Computed values

K2CdTiO4 [I-4]
functional: PBEsol
lowest ω<sub>opt</sub>(Γ) (< 0 if imaginary): 76.67 cm⁻¹
average high-frequency dielectric constant: 3.341
orientationally averaged refractive index in the long-wavelength limit: 1.828
linear birefringence (e-ray index minus o-ray index): -0.025

Y<sub>2</sub>GeO<sub>5</sub> [C2/c], electrons in the conduction band
functional: r2SCAN with spin–orbit coupling
(S²σ/τ)_max at room temperature: 2.9 ×10¹⁰ W/(m K² s)
(S²σ/τ)_max at T = 600 K: 7.7 ×10¹⁰ W/(m K² s)
(S²σ/τ)_max at T = 900 K: 14 ×10¹⁰ W/(m K² s)

La<sub>6</sub>Ir<sub>3</sub>Se (lanthanum iridium selenide) [P2<sub>1</sub>/m]
functional: r2SCAN
calculated SOC-corrected band gap: 0.00 eV

In2Te3 [Imm2], at 300 K
functional: r2SCAN+rVV10
median mean free path Λ of thermal energy carriers: 18 nm
median velocity of the phonons responsible for heat conduction: 1.3 km/s
median relaxation time of heat-carrying phonons: 15 ps

Se<sub>0.43</sub>Te<sub>0.31</sub>Ge<sub>0.26</sub> glass
functional: r2SCAN+rVV10
remark: a learned potential made the glass; this method failed its lab check; its conductivities tend to be low
Allen-Feldman thermal conductivity at 100 K: 0.118 W/(m·K)
Allen-Feldman thermal conductivity at 150 K: 0.123 W/(m·K)
Allen-Feldman thermal conductivity at 200 K: 0.126 W/(m·K)
Allen-Feldman thermal conductivity at 250 K: 0.127 W/(m·K)
Allen-Feldman thermal conductivity at 400 K: 0.129 W/(m·K)
Allen-Feldman thermal conductivity at 500 K: 0.129 W/(m·K)

MnInCr<sub>4</sub>S<sub>8</sub> (manganese indium chromium sulfide) [F-43m], (111) face, terminated by half a plane of Cr, with Mn beneath and, on the other side, terminated by half a plane of Cr, with In beneath
functional: r2SCAN
averaged surface energy E<sub>surf</sub>: 0.77 J/m2
average isotropic surface stress (positive = tensile): 0.2 N/m

intermetallic OsSn [P2<sub>1</sub>3]
functional: r2SCAN
lattice thermal conductivity along the most conductive direction at room temperature (BTE, r2SCAN): 3.41 W/(m·K)

CoCr<sub>2</sub>Se<sub>4</sub> (cobalt chromium selenide) [C2/m]
functional: r2SCAN
E above hull: 35 meV atom⁻¹
cohesive energy E<sub>c</sub>: 3.79 eV/atom
ρ<sub>calc</sub>: 5.98 g/cm3

Ba<sub>2</sub>RuIrGe<sub>2</sub> (barium ruthenium iridium germanide) [P-4m2]
functional: r2SCAN+rVV10
N(E<sub>F</sub>): 0.54 per eV per atom

Ca<sub>2</sub>InAlS<sub>5</sub> (calcium indium aluminum sulfide) [Cmc2<sub>1</sub>], electrons in the conduction band
functional: HSE06 with spin–orbit coupling
300 K Seebeck coefficient when doped to 1e+18 carriers per cubic centimeter: -570 uV/K
300 K Seebeck coefficient when doped to 1e+19 carriers per cubic centimeter: -372 uV/K
300 K Seebeck coefficient when doped to 1e+20 carriers per cubic centimeter: -181 uV/K
300 K Seebeck coefficient when doped to 1e+21 carriers per cubic centimeter: -39 uV/K

Ruddlesden-Popper Sr<sub>2</sub>TiO<sub>4</sub>, ε<sub>biax</sub> = +1.5% in the (001) plane, all other strains zero
functional: CHGNet 0.3.0 (machine-learned potential)
strain energy: 4.954 meV atom⁻¹
avg. in-plane stress (+ = tension): 3.480 GPa

O1-NiO<sub>2</sub>, O-site N
functional: r2SCAN+rVV10 with HSE06 band edges
(+1/0) CTL above the VBM: 0.70 eV
(+1/0) CTL below the CBM: 1.78 eV
(0/-1) CTL above the VBM: 1.66 eV
(0/-1) CTL below the CBM: 0.83 eV

Ca<sub>2</sub>ScWO<sub>6</sub> (calcium scandium tungsten oxide) [C2/m]
functional: PBEsol
density of states within about 0.4 eV of the Fermi energy: 0.360 states/eV per atom
G<sub>Hill</sub>: 79.52 GPa
Hill-averaged Young's modulus: 206.2 GPa
Voigt-Reuss-Hill Poisson ratio ν<sub>VRH</sub>: 0.297
v<sub>L</sub> (polycrystal): 7.007 km/s
shear sound speed (polycrystalline): 3.767 km/s

Pt5Ni2 [I4/mmm], +1.5% uniaxial strain along [110]
functional: HISS
calculated energy band gap: 0.00 eV

FeBi6O12 [R-3]
functional: PBEsol
magnetic moment: 0.14 μ_B/atom

intermetallic CaPtInGa [Cmc2<sub>1</sub>]
functional: r2SCAN
Bader partial charge averaged over Ca sites: 1.39 e
Bader partial charge averaged over Pt sites: -1.58 e
Bader partial charge averaged over In sites: 0.12 e
Bader partial charge averaged over Ga sites: 0.06 e